At the PET-MAD-S 1.6+D3(BJ) (machine-learned potential) level, rhombohedral BiI3 (R-3, #148) shows a cell volume (hexagonal axes) of 1015 Å³ and a number of formula units Z of 6.

According to PBEsol, rock-salt SnAs (Fm-3m, #225) has a cell volume (Z = 4) of 186.7 Å³.

According to LDA, cubic intermetallic KSrBi (F-43m, #216) has a unit cell volume of 497.9 Å³ and a number of atoms in the cell of 12.

According to HSE03+SOC, orthorhombic intermetallic V5Fe (Cmmm, #65) has a unit cell volume of 148.3 Å³ and a number of formula units Z of 2.

According to r²SCAN, orthorhombic potassium lead antimonide KPbSb (Pnma, #62) has a unit cell volume of 470.3 Å³, a number of formula units Z of 4 and a volume per atom of 39.19 Å³.

According to r²SCAN, tetragonal ordered Zr0.5Ti0.5NiGe2 (P4mm, #99) has a volume of the conventional unit cell of 122.6 Å³, a number of atoms in the cell of 8 and a volume per atom of 15.32 Å³.

According to AM05, tetragonal intermetallic Cu4NiAl5 (P4/mmm, #123) has a unit cell volume of 126.2 Å³, a number of formula units Z of 1 and a volume per atom of 12.62 Å³.

According to rev-vdW-DF2, fluorite-type TiH2 has a cell volume V (12 atoms) of 85.17 Å³.